TlSbTeO6 [P312, No. 149], biaxially strained by -2% in the (0001) plane by HSE -> computed energy gap 3.3 eV
Ba4P3 [Pbam, No. 55] by HSE -> computed energy gap 1.4 eV
CeBiNSe2 [P4/nmm, No. 129] by HSE -> computed energy gap 1.0 eV
Li2Ti4O9 [P3c1, No. 158] by HSE -> computed energy gap 4.6 eV
MnP-type MoAs [Pnma] by r²SCAN -> computed energy gap 0.0 eV
MgHg2Se3 [Cmc2_1, No. 36] by GW (G0W0 from PBEsol) -> computed energy gap 0.7 eV
SnGe3S8 [P-4], on the lattice of SnGe3Se8 by vdW-DF -> computed energy gap 2.2 eV
LaZrTaIr2 [I-4m2, No. 119] by r²SCAN -> computed energy gap 0.0 eV
Ba3Sr2Ca3 [Immm, No. 71] by r²SCAN -> computed energy gap 0.0 eV
CuBr3 [P-1] by HSE -> computed energy gap 0.1 eV
SrPt3O4 [Pm-3n, No. 223] by r²SCAN -> computed energy gap 0.0 eV
La2In2SeS5 [Cm, No. 8], using the Y2In2SeS5 cell parameters by HSE06+D3 -> computed energy gap 1.7 eV